Calculated properties

* Cu2GaAlS3Se in P1, triclinic: r²SCAN unit cell volume (8 atoms) 153.8 Å³
* Al3C2N in R-3m, rhombohedral: r²SCAN unit cell volume (hexagonal axes, 72 atoms) 783.4 Å³
* Al2SnTe in I-42d: r²SCAN unit cell volume 484.7 Å³, number of atoms in the cell 16
* Sr8BiSb2AsBr4 in Pm: PBEsol unit cell volume 558.7 Å³, number of formula units Z 1
* Rb2LiBi in Cmcm, orthorhombic: MACE-MPA-0 (machine-learned potential) unit cell volume (16 atoms) 670.3 Å³
* C15 ScNi2: r2SCANh unit cell volume (Z = 8) 320.4 Å³, volume per atom 13.35 Å³
* CsRbF2 in P4/mmm: LDA unit cell volume 90.46 Å³, number of atoms in the cell 4
* MgZn2As2 in P-3m1, trigonal: r²SCAN unit cell volume (5 atoms) 95.05 Å³, volume per atom 19.01 Å³
* RbUI6 in R-3: r2SCAN+rVV10 unit cell volume (hexagonal axes) 1051 Å³, number of formula units Z 3, volume per atom 43.80 Å³
* TaW2Mo3 in I4/mmm, tetragonal: PET-MAD-S 1.6 (machine-learned potential) unit cell volume 387.8 Å³, number of atoms in the cell 24, volume per atom 16.16 Å³
* HfSeH2 in R3m: r²SCAN unit cell volume (hexagonal axes) 142.6 Å³, number of atoms in the cell 12
* MgO in P4/mmm, tetragonal: rev-vdW-DF2 unit cell volume 32.14 Å³, number of formula units Z 1
* Sr6AlInO2 in Fm-3m, cubic: rSCAN unit cell volume 1114 Å³, number of atoms in the cell 40, volume per atom 27.86 Å³
* Ba3InAs3 in Pnma, orthorhombic: r2SCAN+rVV10 unit cell volume 931.8 Å³, number of formula units Z 4, volume per atom 33.28 Å³
* CsKCa2P2 in Pmmm, orthorhombic: LDA unit cell volume (6 atoms) 201.8 Å³
* LuNbO2 in R-3m, rhombohedral: PBEsol unit cell volume (hexagonal axes, Z = 3) 137.8 Å³